DFT results

- scheelite-type YAsO4 in #88: r²SCAN magnetic moment 0.00 μB/formula unit